HSE06 hybrid DFT predicts that PtRhF6 in P-1 has a calculated smallest direct gap of 2.25 eV.
r2SCAN meta-GGA predicts that FeMnLaP2 in I-4m2, tetragonal has a total magnetic moment per atom of 0.00 μB/atom.
r2SCAN meta-GGA gives Sn2AgCuY2 in Pm, monoclinic a Drude plasma frequency of 1.43 eV, an rms electron group velocity at EF of 3.72 ×10⁵ m/s, an interconnect figure of merit ρλ of 92.7 ×10⁻¹⁶ Ω m², an ωp,min of 1.35 eV, a Drude plasma energy (maximum over directions) of 1.52 eV and a best-axis ρλ of 83.9 ×10⁻¹⁶ Ω m².
r2SCAN+rVV10 gives rhombohedral Ni3Se2(10-11) grown on monoclinic AlNbO4(001) (remark: this method failed a lab check: work of separation) a W_sep of 0.41 J/m².
r2SCAN meta-GGA predicts that the (110) surface plane of Pd3CdO4 in Pm-3n, cubic (terminated by a half-occupied layer of CdO2, with Pd beneath) has a work function Φ of 5.45 eV.
r2SCAN meta-GGA gives dhcp Pd in P63/mmc (+1.6% uniaxial strain along [11-20]) a wavenumber of the lowest-lying optical phonon at the Brillouin zone centre (negative if imaginary) of 43.60 cm^-1.
r2SCAN meta-GGA gives Al2Ga3N2P3 in R3m, rhombohedral (remark: doubtful: differences from other cells or methods may come from unequal k-meshes, smearings or other settings) a wavenumber of the lowest-lying optical phonon at the Brillouin zone centre (negative if imaginary) of 60.88 cm^-1.
r2SCAN+U predicts that Cr2Fe3P6TeO24 in R3, rhombohedral has a mn* parallel to the (001) plane of 28 m₀ and an electron effective mass along c of 13 m₀.
r2SCAN+rVV10 with HSE06 band edges gives single-layer SnS2 supported on Ti(11-20) (remark: the sheet didn't stay whole; this method failed a lab check: a barrier's change between two contacts, against spectra) a φBn of 0.178 eV and a φBp of 2.29 eV.
r2SCAN meta-GGA predicts that Cu5Ni2La5 in C2/m, monoclinic has a σ_abs/V for a small spherical nanoparticle in water at λ = 400–700 nm of 21 μm²/μm³ and a σ_abs/V for a small spherical nanoparticle in water at λ = 700–1350 nm of 5.1 μm²/μm³.
r2SCAN meta-GGA gives MoK2O3S in C2/m, monoclinic a mass-specific isochoric heat capacity at 298 K of 0.570 kJ/(kg K).
DFT (PBEsol) predicts that oldhamite (calcium sulfide) has a ΔEf of -2.21 eV atom⁻¹. In experiments on CaS (Fm-3m), the formation enthalpy is -482 kJ/mol (cubic).
B3LYP gives yttrium dialuminide (YAl2) in Fd-3m, cubic a volume of 20.6 Å³/atom.
r2SCAN+U predicts that MoEuF6 in R-3, rhombohedral has an imaginary part of the dielectric constant due to interband transitions at 0.5 eV of 3.4, an imaginary part of the dielectric constant due to interband transitions at 0.75 eV of 0.56, an imaginary part of the dielectric constant due to interband transitions at 1 eV of 0.24, an imaginary part of the dielectric constant due to interband transitions at 1.25 eV of 0.01, an imaginary part of the dielectric constant due to interband transitions at 1.5 eV of 0.06 and an imaginary part of the dielectric constant due to interband transitions at 2 eV of 0.00.
r2SCAN meta-GGA gives NiSc3Y3 in C2/m, monoclinic an EFG tensor eigenvalue Vzz for Ni of 6.90 ×10²¹ V/m², an EFG asymmetry parameter η at the Ni site of 0.14, a magnitude of CQ(Ni) of 27.0 MHz and a highest Ni NQR frequency of 13.6 MHz.
r2SCAN+U predicts that Cr3(PO4)2 in P21/c has a volume of 11.8 Å³/atom.
r2SCAN+rVV10 gives SnSr3N in Cmmm, orthorhombic an imaginary part of the dielectric constant due to interband transitions at 3 eV of 11 and an imaginary part of the dielectric constant due to interband transitions at 5 eV of 5.1.
HSE06 hybrid DFT predicts that the (011) surface plane of CdAsP in I212121, orthorhombic (terminated by a half-occupied layer of Cd, with As beneath, from the bulk band edges) has a surface ionization energy of 4.38 eV.
r2SCAN meta-GGA predicts that Zr8CN2 in C2/m, monoclinic has an average volume of zirconium atoms by Bader partitioning of 19.7 Å^3, an average volume of carbon atoms by Bader partitioning of 14.4 Å^3 and an average volume of nitrogen atoms by Bader partitioning of 13.1 Å^3.
r2SCAN meta-GGA gives B2 YMg in Pm-3m a root-mean-square displacement of Y along one axis at 298 K of 0.108 angstrom and a root-mean-square displacement of Mg along one axis at 298 K of 0.117 angstrom.
r2SCAN with HSE06 band edges gives a H(i) center in grossular garnet Al2Ca3Si3O12 (in the growth environment that most promotes this defect) a defect formation energy E^f for a mid-gap Fermi level of 1.56 eV.
PET-OMat-S (machine-learned potential) gives Ni2Co4Ir in R3m, rhombohedral a volume of 11.6 Å³/atom.
r2SCAN+rVV10 with HSE06 band edges gives Pd on Ba's site in BaPdS2 in Cmcm a FWHM at 300 K of the luminescence from hole capture by a centre of charge -2 of 0.25 eV.
GLLB-SC predicts that CdHgZn2Te4 in Cm has a hole effective mass (harmonic mean over directions) of 0.142 m₀.